C14 NbMn2 by PBE+D3 → cell volume per atom 13 Å3/atom
BaNiCo3O8 in R-3m by r²SCAN+U (remark: may be too low, without LO-TO splitting) → high-frequency edge of the phonon DOS 665 cm-1